Simulation summary

* ScHfRuGa in P4mm, 99Ru Mössbauer spectrum: r2SCAN Ru IS vs. Ru metal -0.07 mm/s, quadrupolar coupling constant at the Ru nucleus 0.18 mm/s, electric field gradient Vzz at Ru 2.33 ×10²¹ V/m², (Vxx − Vyy)/Vzz at the Ru site 0.00
* Cd2ZnTe3 in Cc: r2SCAN+rVV10 first moment of the normalized cadmium partial phonon density of states 96 cm-1, first moment of the normalized zinc partial phonon density of states 135 cm-1, first moment of the normalized tellurium partial phonon density of states 111 cm-1